Computed values

## monoclinic silver orthovanadate
r²SCAN results
conventional cell volume: 462.4 Å³
number of formula units Z: 4

## EuWO4Cl [C2/m]
r²SCAN results
unit-cell volume (Z = 4): 515.2 Å³
volume per atom: 18.40 Å³

## rhombohedral cadmium chloride [R-3m]
rev-vdW-DF2 results
cell volume (hexagonal axes): 224.0 Å³
number of atoms in the cell: 9

## Zr3Pd4 [R-3]
r²SCAN results
volume of the unit cell (hexagonal axes): 758.9 Å³
number of formula units Z: 6

## TaN [P-6]
r²SCAN results
cell volume V: 154.7 Å³
number of atoms in the cell: 14

## MgCd3SSe3 [R3m]
PBEsol results
cell volume V (hexagonal axes, 24 atoms): 641.8 Å³

## orthorhombic Cu3MnO6 (copper manganese oxide) [Cmmm]
r2SCAN+U results
volume of the unit cell: 197.6 Å³
number of formula units Z: 2

## Ga2NAs [R3m]
PET-MAD-S 1.6 (machine-learned potential) results
cell volume V (hexagonal axes, Z = 3): 200.6 Å³

## tetragonal intermetallic NbW2Os [P4_2/mmc]
r²SCAN results
cell volume (8 atoms): 127.8 Å³

## Fe4Co3Ni [Im-3m]
EAM (force field) results
unit cell volume (Z = 2): 182.6 Å³

## monoclinic C14H13NOS [P2_1]
r2SCAN+rVV10 results
unit cell volume: 543.6 Å³
number of formula units Z: 2

## rhombohedral GaAl2BSb4 [R3m]
PBEsol results
cell volume V (hexagonal axes, 24 atoms): 627.6 Å³
volume per atom: 26.15 Å³